r²SCAN gives orthorhombic Ca7Cd3N2 (space group #65) a ΔH_f of -0.64 eV per atom.
PET-OMat-S (machine-learned potential) gives tetragonal Mg3Cd2ZnSe6 (space group #115) a ΔH_f of -0.94 eV per atom.
r²SCAN gives tetragonal BaRu2Si2 (space group #139) a ΔH_f of -0.69 eV per atom.
LDA predicts that rhombohedral RbLi2SbBr6 (space group #148) has a ΔH_f of -1.50 eV per atom.
r²SCAN gives tetragonal Ti8FeAg3 (space group #123) a ΔH_f of -0.06 eV per atom.
r²SCAN predicts that orthorhombic Zr5ZnSn3 (space group #63) has a ΔH_f of -0.49 eV per atom.
r²SCAN predicts that monoclinic Mg2BeCd2HgSe6 (space group #6) has a ΔH_f of -0.89 eV per atom.
r²SCAN predicts that Cu2HfTeSe2 (space group C2/m) has a ΔH_f of -0.73 eV per atom.
revPBE gives 1T-TiTe2 (remark: it relaxed far from the starting structure) a ΔH_f of -0.72 eV per atom. Measurements on TiTe2 (P-3m1) find a formation enthalpy of -50.9 kcal/mol, or -0.736 eV/atom.
SOGGA gives Ti2Sn2SSe7 (space group P3m1) (remark: doubtful: it includes the strain energy of another functional's geometry) a ΔH_f of -0.53 eV per atom.
LDA gives trigonal In2ZrBr6 (space group #164) a ΔH_f of -1.34 eV per atom.
r²SCAN predicts that IrPt2Al3 (space group P4/mmm) has a ΔH_f of -1.00 eV per atom.
r²SCAN predicts that a substitutionally disordered alloy of Al3.778In0.222C3 (space group #166) has a ΔH_f of -0.13 eV per atom.
r²SCAN gives hexagonal Ca2Au3Zn6 (space group #189) a ΔH_f of -0.43 eV per atom.
r²SCAN gives orthorhombic ScZr2Se (space group #63) a ΔH_f of -0.81 eV per atom.
PBEsol predicts that monoclinic ordered Mg0.5Zn0.5Se0.75Te0.25 (space group #8) has a ΔH_f of -0.85 eV per atom.
r²SCAN gives YZn11 (space group Pm-3m) a ΔH_f of -0.23 eV per atom.
mBEEF gives Cd8SSe7 (space group P3m1) (remark: doubtful: it includes the strain energy of another functional's geometry) a ΔH_f of -0.69 eV per atom.
SCAN gives Mo5Cr (space group C2/m) (remark: doubtful: it includes the strain energy of another functional's geometry) a ΔH_f of 0.05 eV per atom.
r2SCAN+rVV10 gives Cs2Ni2PdS4 (space group Fmmm) a ΔH_f of -0.90 eV per atom.
MS0 predicts that monoclinic AuAsSe (space group #11) (remark: doubtful: it includes the strain energy of another functional's geometry) has a ΔH_f of 0.03 eV per atom.
r2SCAN+rVV10 gives trigonal HgSiPH (space group #156) a ΔH_f of -0.03 eV per atom.
HSE06 predicts that Sc2AlSiGe (space group Imm2) has a ΔH_f of -0.74 eV per atom.
vdW-DF-C09 gives orthorhombic Zr2TaMoGe2 (space group #26) (remark: doubtful: it includes the strain energy of another functional's geometry) a ΔH_f of -0.69 eV per atom.
LAK predicts that orthorhombic LaCeIr2Ga6 (space group #38) (remark: doubtful: it includes the strain energy of another functional's geometry) has a ΔH_f of -0.74 eV per atom.
HSE06+D3(BJ) gives monoclinic ZrPt3S3Se5 (space group #6) a ΔH_f of -0.73 eV per atom.
r²SCAN predicts that tetragonal CrAl (space group #129) has a ΔH_f of -0.09 eV per atom.
r2SCAN+U predicts that orthorhombic CuGeO3 has a ΔH_f of -1.46 eV per atom.
HSE06 gives monoclinic Pb2TiO(AsO4)2 (space group #15) a ΔH_f of -1.70 eV per atom.
MS0 gives C10H7Sb3 (space group P-1) (remark: doubtful: it includes the strain energy of another functional's geometry) a ΔH_f of 0.34 eV per atom.
r2SCAN+rVV10 predicts that cubic Fr2TlCuI6 (space group #225) has a ΔH_f of -0.89 eV per atom.
r2SCAN+rVV10 predicts that La3Bi2S (space group P-3m1) has a ΔH_f of -1.64 eV per atom.